With HSE06, we obtain for Ir5Pt (Cmmm) (+2% equibiaxial strain in (001)) a lowest zone-center optical phonon frequency (negative if imaginary) of 90.10 cm⁻¹.

Calculations on VIr3 (Pm-3m) (uniaxial [001] strain of +3%, laterally clamped) with HSE06 yield a lowest zone-center optical phonon frequency (negative if imaginary) of 56.45 cm⁻¹.

Calculations on BaMg2O3 (Immm) (+0.8% equibiaxial strain in (100)) with r2SCAN yield a lowest zone-center optical phonon frequency (negative if imaginary) of 110.5 cm⁻¹, an isotropic average of the lattice thermal conductivity tensor at 300 K of 9.703 W/(m·K) and a directionally averaged lattice thermal conductivity at 300 K without isotope scattering of 9.898 W/(m·K).

Calculations on PbPtWO6 (P312) with PBEsol yield a lowest zone-center optical phonon frequency (negative if imaginary) of 58.64 cm⁻¹, an ε∞ (isotropic average) of 6.944 and a direction-averaged n(0) of 2.635.

Calculations on InGaAsSb (Pmm2) (-1.5% uniaxial strain along [100]) with r2SCAN yield a lowest zone-center optical phonon frequency (negative if imaginary) of 34.84 cm⁻¹.

With rVV10, we obtain for ReMoS3Te (P3m1) (at a pressure of 6 GPa) a lowest zone-center optical phonon frequency (negative if imaginary) of 36.91 cm⁻¹.

Calculations on SnHf3O8 (Immm) with PBEsol yield a lowest zone-center optical phonon frequency (negative if imaginary) of 56.09 cm⁻¹.

Calculations on NbCoGa2 (P4/mmm) (at the lattice parameters of VCoGa2) with r2SCAN yield a lowest zone-center optical phonon frequency (negative if imaginary) of 147.3 cm⁻¹.